{"formula": "Fm-3m PbTe(110) on P21/c SrNb2O6(010)", "xc": "r2SCAN+rVV10", "separation work [J m-2]": 0.497, "minimum distance across the interface d_min [Å]": 2.69, "interfacial dipole shift [eV]": 0.519}
{"formula": "LaWN3", "sg": "R3c", "case": "electron carriers", "xc": "r2SCAN + SOC", "remark": "The undoped crystal's own electrons and holes change the coefficient by 10 μV/K or more up to 10¹⁸ per cm³ at 900 K, and the second set's often at heavier doping and lower temperature too. Those values hang on the gap, and on giving electrons and holes the same relaxation time. r2SCAN usually makes a gap too narrow. HSE06 gives these bands a gap of 1.91 eV", "(PF/τ)_max (300 K) [×10¹⁰ W/(m K² s)]": 20, "(PF/τ)_max (600 K) [×10¹⁰ W/(m K² s)]": 49, "(PF/τ)_max (900 K) [×10¹⁰ W/(m K² s)]": 72}
{"formula": "BaAg2GeF8", "sg": "P2/m", "xc": "DFT (r2SCAN)", "wavenumber of the most intense infrared band [cm^-1]": 597, "IR intensity of the most intense mode [km/mol]": 365, "summed IR intensity ΣI_IR [km/mol]": 2500, "ω_LO,max [cm^-1]": 635}
{"formula": "Pd4GeSe8", "sg": "R-3m", "xc": "DFT (PBEsol)", "electronic DOS in a window of about ±0.4 eV centered on the Fermi energy [states/eV per atom]": 0.443}